With hybrid DFT (HSE06), we obtain for monoclinic WTeBr9 (space group No. 11) a computed minimum vertical gap between the valence and conduction bands of 1.11 eV. With hybrid DFT (HSE06), we obtain for orthorhombic CaCo2O4 (calcium cobalt oxide) (space group No. 63) a computed minimum vertical gap between the valence and conduction bands of 2.93 eV. Calculations on β-Al2TiO5 (space group Cmcm) with hybrid DFT (HSE06) yield a computed minimum vertical gap between the valence and conduction bands of 5.10 eV, a ρ_calc of 3.74 g cm⁻³ and an energy above the lowest-energy combination of other phases of 18 meV/atom. Experiment gives Al2TiO5 (Cmcm) a density of 3.67 g/cm³ (orthorhombic, 298 K). With HSE06, corrected for spin-orbit coupling, we obtain for cubic GeTe (space group Fm-3m) a computed minimum vertical gap between the valence and conduction bands of 0.30 eV. With hybrid DFT (HSE06), we obtain for triclinic CuIBr3 (space group No. 2) a computed minimum vertical gap between the valence and conduction bands of 1.35 eV. With hybrid DFT (HSE06), we obtain for monoclinic C8H16MnN6O8 (space group No. 14) a computed minimum vertical gap between the valence and conduction bands of 4.78 eV. Calculations on orthorhombic AgGa5Se8 (silver gallium selenide) (space group No. 38) with hybrid DFT (HSE06) yield a computed minimum vertical gap between the valence and conduction bands of 1.23 eV and a computed band gap including spin-orbit coupling of 1.19 eV. With hybrid DFT (HSE06), we obtain for tetragonal CuFeAlS4 (copper iron aluminum sulfide) (space group No. 91) a computed minimum vertical gap between the valence and conduction bands of 0.54 eV. With hybrid DFT (HSE06), we obtain for orthorhombic Li3TiF8 (lithium titanium fluoride) (space group No. 63) a computed minimum vertical gap between the valence and conduction bands of 3.97 eV. Calculations on cuprite red copper oxide with HSEsol yield a computed minimum vertical gap between the valence and conduction bands of 2.05 eV, a ρ_calc of 6.30 g cm⁻³ and an energy above the lowest-energy combination of other phases of -6 meV/atom. Experimentally, Cu2O (Pn-3m) has a band gap of 2.1 eV (direct) and a density of 6.1 g/cm³. Calculations on monoclinic K2AgLaCl6 (potassium silver lanthanum chloride) (space group No. 14) with hybrid DFT (HSE06) yield a computed minimum vertical gap between the valence and conduction bands of 5.27 eV, a computed band gap including spin-orbit coupling of 5.07 eV and a computed lowest direct energy gap with spin–orbit effects of 5.24 eV. With r2SCAN+rVV10, we obtain for tetragonal Fr2AmBr4 (francium americium bromide) (space group No. 139) a computed minimum vertical gap between the valence and conduction bands of 0.70 eV and a computed band gap including spin-orbit coupling of 0.08 eV.